DFT results

Q: What does r2SCAN+rVV10 give for Sr₂H₃I [P-3m1]?
A: The magnetic moment is 0.00 μB per formula unit.

Task: estimate the DFT-PBE result for GdPdIn [P-62m].
Answer: net moment 0.00 μB/formula unit

Q: What does DFT-r2SCAN give for BaSO₄ [P-1]?
A: The net moment is 0.00 μB/formula unit.

Task: estimate the DFT-r2SCAN result for Ni₂InGa [P6₃/mmc].
Answer: net moment per formula unit 0.00 μB